We ran r2SCAN meta-GGA on Ca3RhCu [P2_1/m] and found that its D(E) averaged from about 0.2 eV below to about 0.2 eV above EF is 0.370 states/eV per atom. When AuInTe2 [Pccm] is calculated with r2SCAN+rVV10 shifted to the HSE06 gap, the computed excess of the optical onset over the energy gap is 0.87 eV, the optical absorption edge at 10 μm⁻¹ (direct transitions only) is 2.60 eV, the direct absorption coefficient at 589 nm is 1.7 per μm and the ideal solar cell efficiency for a 0.5 μm thick absorber with direct absorption only is 12.4 %. When La4AlGe3 [Pmm2] is calculated with r2SCAN meta-GGA, the DOS(EF) is 0.53 per eV per atom. We ran r2SCAN+rVV10 on the (101) surface of RbGdTe4 [P4/nbm] (ending in Te over Te, from the bulk band edges) and found that its surface EA is 3.72 eV. We ran r2SCAN+rVV10 on Ba5InBr5 [C2/m] and found that its plasma energy ħω_p is 0.88 eV, its root-mean-square Fermi velocity is 2.51 ×10⁵ m/s, its ρ0λ product is 166 ×10⁻¹⁶ Ω m², its ωp,min is 0.83 eV, its maximum Drude plasma frequency is 0.94 eV and its product of resistivity and electron mean free path along the most favourable axis is 158 ×10⁻¹⁶ Ω m². We ran N12 on Ca4CdPb2 [R-3m] and found that its VRH shear modulus G is 18.09 GPa, its Young's modulus (Voigt–Reuss–Hill average) is 45.19 GPa, its C11 is 58.53 GPa, its C12 is 17.46 GPa, its C13 is 14.14 GPa and its C33 is 61.32 GPa. When M'-type yttrium orthotantalate is calculated with r2SCAN meta-GGA, the first moment of the normalized yttrium partial phonon density of states is 188 cm^-1, the first moment of the normalized tantalum partial phonon density of states is 186 cm^-1 and the first moment of the normalized oxygen partial phonon density of states is 457 cm^-1. When magnesium disulfate [P-1] is calculated with r2SCAN meta-GGA, the shear modulus is 21.7 GPa, the modulus of elasticity in tension is 54.4 GPa, the ν is 0.26, the crystal density is 2.47 g/cm^3, the bulk modulus of elasticity is 31.7 GPa and the elastic anisotropy index Aᵁ is 2.5. When LaY2Ru [Cmcm] is calculated with r2SCAN meta-GGA (remark: metallic, and in good metals electrons carry most of the heat), the K/G is 2.29, the longitudinal sound velocity is 3.39 km s⁻¹, the shear-wave speed cs is 1.78 km s⁻¹, the average speed of sound is 1.99 km s⁻¹, the θ_Debye is 193 K and the κph,min is 0.41 W/m·K. We ran r2SCAN meta-GGA on GaBAs2 [P-4m2] and found that its cell length a is 3.661 Å, its c is 5.363 Å, its crystal density is 5.322 g/cm^3 and its average nearest-neighbor distance ⟨dNN⟩ is 2.217 Å. When a v_P⁰ center in manganese thiophosphate [C2/m] (P-rich) is calculated with r2SCAN+rVV10, the formation energy without structural relaxation is 6.08 eV and the change in net magnetisation is 3 μ_B. We ran RPBE on a (100) slab of TaNi4Pb [F-43m] and found that its RPBE adsorption energy of H is -0.52 eV. We ran r2SCAN meta-GGA on Mg2Pt3Cu2 [Cmmm] and found that its E_f is -0.50 eV atom⁻¹. We ran r2SCAN+rVV10 on WTeSe [C2/m] and found that its 4p orbital population per Se atom (occupied states) is 4.2 and its occupied Se 4p band centre relative to EF is -4.19 eV. When a (100) slab of cesium tetrabromogallate [Pnma] (6.1 Å thin film) is calculated with HSE06 hybrid DFT, the surface energy γ is 0.03 J/m². We ran HSEsol on the (110) surface of VW8 [I4/mmm] (13.3 Å film) (remark: doubtful) and found that its D(E) averaged from about 0.2 eV below to about 0.2 eV above EF is 0.483 states/eV per atom. When RbCaSbBr6 [P312] is calculated with r2SCAN+rVV10, the 4p orbital population per Rb atom (occupied states) is 6.0, the barycentre of the filled part of the Rb 4p band referenced to the valence band edge Ev is -9.57 eV, the 5s orbital population per Sb atom (occupied states) is 2.0, the barycentre of the filled part of the Sb 5s band referenced to the valence band edge Ev is -7.32 eV, the 5p orbital population per Sb atom (occupied states) is 2.1 and the 4p orbital population per Br atom (occupied states) is 5.5. We ran r2SCAN meta-GGA on UAu2Sn [I4/mmm] and found that its maximum sphere-projected spin moment is 2.48 μ_B. When Y2IrPd [Fm-3m] is calculated with r2SCAN meta-GGA, the real dielectric function ε1(633 nm) is -6.9 and the imaginary relative permittivity (2nk) at 633 nm is 14. We ran r2SCAN meta-GGA on MoZn2Al [P4/mmm] and found that its electric field gradient (EFG) Vzz at molybdenum nuclei is -2.98 ×10²¹ V/m², its η of the EFG at Mo is 0.00, its Mo quadrupolar coupling magnitude is 1.58 MHz, its maximum molybdenum nuclear quadrupole resonance (NQR) frequency is 0.475 MHz, its electric field gradient (EFG) Vzz at zinc nuclei is 5.36 ×10²¹ V/m² and its η of the EFG at Zn is 0.03. We ran HSE06 hybrid DFT on a N_O center in Mg3ZnO4 [P-43m] and found that its (2+/1+) thermodynamic transition level above the valence band edge is 0.91 eV, its (2+/1+) thermodynamic transition level below the conduction band edge is 3.54 eV, its (1+/0) thermodynamic transition level above the valence band edge is 0.94 eV, its donor ionization energy (1+/0) is 3.51 eV, its acceptor ionization energy (0/1−) is 2.82 eV and its (0/1−) thermodynamic transition level below the conduction band edge is 1.63 eV. We ran r2SCAN+rVV10 on a (101) slab of ZrSnBi [P4/nmm] (top layer Bi, then Sn) and found that its surface energy γ is 1.19 J/m². When C16H12Cd3N2O16 [P-1] is calculated with HSE06 hybrid DFT, the computed VBM–CBM gap is 4.06 eV. When MgBe2SeS2 [Cc] (uniaxial strain ε = +1.2% along [001]) is calculated with HSE06 hybrid DFT, the volume per atom is 17.9 Å³/atom. We ran r2SCAN meta-GGA on Sr2IrZn2 [C2/m] and found that its width of the hyperbolic frequency range is 0.00 eV and its average interband ε₂ between 800 and 2500 nm is 29. We ran r2SCAN+D3(BJ) on LiGaSiSe4 [I-4] and found that its computed VBM–CBM gap is 3.12 eV. When La4NiO8 [Cmmm] is calculated with r2SCAN+U with spin–orbit coupling (remark: The undoped crystal's own electrons and holes change the coefficient by 10 μV/K or more up to 10¹⁹ per cm³ at 900 K, and the second set's often at heavier doping and lower temperature too. Those values hang on the gap, and on giving electrons and holes the same relaxation time. HSE06 gives these bands a gap of 2.18 eV), the number density of carriers of each sign without doping at 600 K is 2.4e+16 per cm³ and the number density of carriers of each sign without doping at 900 K is 1.5e+18 per cm³. We ran r2SCAN+rVV10 on BiAsSe3 [R3m] and found that its cell length a is 3.954 Å, its c is 28.68 Å, its crystal density is 6.682 g/cm^3, its average nearest-neighbor distance ⟨dNN⟩ is 2.762 Å and its avg. interlayer spacing is 9.561 Å. When Bi(0001) on ZrC(001) (rock salt structure) is calculated with r2SCAN+rVV10, the work of separation is 0.660 J/m², the adhesion energy Wad (capped at twice the metal's surface energy) is 0.622 J/m², the contact angle θ is 0 degrees and the interface spacing is 2.89 Å. When a dilute Mn dopant in Pd7Se2 [P2_1/c] is calculated with r2SCAN meta-GGA (remark: it replaces Pd; with a chemical potential of -0.02 eV for the replaced atom), the dissolution energy from the elemental solute is -0.73 eV. We ran SevenNet-0 (machine-learned potential) on MnVCo6Si4 [C2/m] (remark: doubtful: it relaxed to a cell whose proportions differ from the given one's by over 8%) and found that its volume per atom is 11.0 Å³/atom. We ran r2SCAN meta-GGA on NaP2 [C2/m] (300 K) and found that its cubic-to-harmonic force ratio in percent at classical thermal displacements is 17, its percentage contribution of four-phonon processes to the scattering of heat-carrying phonons is 28 and its tunnelling contribution as a percentage of thermal conductivity is 6.